Calculated properties

AlCuV [P4/nmm] was studied in DFT (PBEsol), where its volume of the unit cell (Z = 2) equals 78.40 Å³ and its volume per atom equals 13.07 Å³.

ZrAgGe2 [P4/nmm] was studied in DFT (LDA), where its volume of the unit cell equals 137.7 Å³ and its number of formula units Z equals 2.

Within revTPSS, Li2O6SbTa [R-3] is found to have a volume of the unit cell (hexagonal axes, Z = 3) of 318.8 Å³.

Within PBE+D3(BJ), Al4SSe3 [P3m1] is found to have a volume of the unit cell of 379.7 Å³, a number of formula units Z of 2 and a volume per atom of 23.73 Å³.

Within DFT (r2SCAN), Fe2IKO6 [R3] is found to have a volume of the unit cell (hexagonal axes, 30 atoms) of 391.9 Å³.

GePdTm [Imm2] was studied in DFT (PBE), where its volume of the unit cell equals 688.7 Å³ and its number of atoms in the cell equals 36.

HgS2Te3Zn4 [Cm] was studied in hybrid DFT (HSE06), where its volume of the unit cell equals 524.3 Å³, its number of atoms in the cell equals 20 and its volume per atom equals 26.22 Å³.

CoMo5Ta6 [Immm] was studied in HSE12, where its volume of the unit cell equals 386.7 Å³ and its number of atoms in the cell equals 24.

Within r2SCAN+rVV10, Cd4STe3 [Pmm2] is found to have a volume of the unit cell of 255.4 Å³ and a number of formula units Z of 1.

Ba2STe [R-3m] was studied in hybrid DFT (HSE06), where its volume of the unit cell (hexagonal axes) equals 455.6 Å³ and its number of formula units Z equals 3.

BiHf2KO6 [P4/mmm] was studied in DFT (PBEsol), where its volume of the unit cell equals 137.5 Å³, its number of atoms in the cell equals 10 and its volume per atom equals 13.75 Å³.

Within PET-OMat-S (machine-learned potential), TiGaSb [Fdd2] is found to have a volume of the unit cell (Z = 8) of 452.1 Å³.

GaInO8Ta2 [Cm] was studied in MACE-MPA-0 (machine-learned potential), where its volume of the unit cell equals 332.8 Å³ and its number of atoms in the cell equals 24.

Within SevenNet-l3i5 (machine-learned potential), CdSnSTe [R3m] is found to have a volume of the unit cell (hexagonal axes, 24 atoms) of 639.0 Å³.

GaPt2V [I4/mmm] was studied in DFT (r2SCAN), where its volume of the unit cell equals 117.0 Å³ and its number of formula units Z equals 2.

F4GeO2Sn [P-1] was studied in r2SCAN+rVV10, where its volume of the unit cell (16 atoms) equals 183.7 Å³.

Within r2SCAN+rVV10, AsInSeZn [R3m] is found to have a volume of the unit cell (hexagonal axes, 12 atoms) of 306.1 Å³.

Within DFT (r2SCAN), Ga2O6SiZn [P2/m] is found to have a volume of the unit cell (80 atoms) of 825.6 Å³.

Within r2SCAN+U, MnO [P21/c] is found to have a volume of the unit cell of 111.4 Å³, a number of formula units Z of 4 and a volume per atom of 13.92 Å³.

FeTa2Zn3 [R-3m] was studied in MACE-MPA-0 (machine-learned potential) (remark: not the ground state), where its volume of the unit cell (hexagonal axes, Z = 3) equals 262.9 Å³.

Ni2TiWZn2 [P-3m1] was studied in r2SCAN+rVV10, where its volume of the unit cell equals 77.10 Å³ and its number of atoms in the cell equals 6.

Ta4Al [I4/m] was studied in r2SCAN+D3(BJ), where its volume of the unit cell (Z = 2) equals 175.7 Å³.

Within DFT (r2SCAN), Rh2Ru3Si4Zn [C2/m] is found to have a volume of the unit cell (Z = 4) of 503.2 Å³ and a volume per atom of 12.58 Å³.

Ta2TiN3 [Cm] was studied in hybrid DFT (HSE06), where its volume of the unit cell equals 123.8 Å³ and its number of formula units Z equals 2.